{"compound": "alpha-PbO2-type F2Mg", "system": "300 K", "method": "DFT-r2SCAN", "median mean free path of heat-carrying phonons [nm]": 19, "v_median of heat-carrying phonons [km s⁻¹]": 3.4, "median τph (heat carriers) [ps]": 5.4}
{"compound": "BaLa2PtO5 (barium lanthanum platinum oxide)", "space_group": "P4/mbm", "system": "600 K", "method": "DFT-r2SCAN", "median mean free path of heat-carrying phonons [nm]": 2.4, "v_median of heat-carrying phonons [km s⁻¹]": 2.2, "median τph (heat carriers) [ps]": 1.6}
{"compound": "Er2O2Se", "space_group": "P-3m1", "system": "at 300 K", "method": "DFT-r2SCAN", "median mean free path of heat-carrying phonons [nm]": 43, "v_median of heat-carrying phonons [km s⁻¹]": 2.3, "median τph (heat carriers) [ps]": 20}
{"compound": "Sr3Fe3SbSi2O14", "space_group": "P321", "system": "at 300 K", "method": "r2SCAN+U", "median mean free path of heat-carrying phonons [nm]": 1.9, "v_median of heat-carrying phonons [km s⁻¹]": 1.9, "median τph (heat carriers) [ps]": 1.1}
{"compound": "LaP3Si", "space_group": "P2_1/c", "system": "300 K", "method": "DFT-r2SCAN", "median mean free path of heat-carrying phonons [nm]": 55, "v_median of heat-carrying phonons [km s⁻¹]": 2.6, "median τph (heat carriers) [ps]": 20}
{"compound": "CaMg2MnSe4 (calcium magnesium manganese selenide)", "space_group": "I4/mmm", "system": "300 K", "method": "DFT-r2SCAN", "median mean free path of heat-carrying phonons [nm]": 24, "v_median of heat-carrying phonons [km s⁻¹]": 2.7, "median τph (heat carriers) [ps]": 8.0}
{"compound": "SrY2Se4 (strontium yttrium selenide)", "space_group": "Cmcm", "system": "300 K", "method": "r2SCAN+rVV10", "median mean free path of heat-carrying phonons [nm]": 9.3, "v_median of heat-carrying phonons [km s⁻¹]": 1.8, "median τph (heat carriers) [ps]": 5.2}
{"compound": "Cu4PtO5 (copper platinum oxide)", "space_group": "P2/m", "system": "600 K", "method": "DFT-r2SCAN", "median mean free path of heat-carrying phonons [nm]": 39, "v_median of heat-carrying phonons [km s⁻¹]": 3.0, "median τph (heat carriers) [ps]": 12}
{"compound": "SrPdO3 (strontium palladium oxide)", "space_group": "Cmcm", "system": "600 K", "method": "DFT-r2SCAN", "median mean free path of heat-carrying phonons [nm]": 18, "v_median of heat-carrying phonons [km s⁻¹]": 3.2, "median τph (heat carriers) [ps]": 5.8}
{"compound": "AgS7SiSm3", "space_group": "P6_3", "system": "600 K", "method": "DFT-r2SCAN", "median mean free path of heat-carrying phonons [nm]": 12, "v_median of heat-carrying phonons [km s⁻¹]": 2.3, "median τph (heat carriers) [ps]": 5.8}
{"compound": "Li2O", "space_group": "P42/mnm", "system": "at 300 K", "method": "DFT-r2SCAN", "median mean free path of heat-carrying phonons [nm]": 13, "v_median of heat-carrying phonons [km s⁻¹]": 5.4, "median τph (heat carriers) [ps]": 2.3}
{"compound": "intermetallic TiFeAl2", "space_group": "F-43m", "system": "600 K", "method": "DFT-r2SCAN", "median mean free path of heat-carrying phonons [nm]": 9.4, "v_median of heat-carrying phonons [km s⁻¹]": 3.9, "median τph (heat carriers) [ps]": 2.4}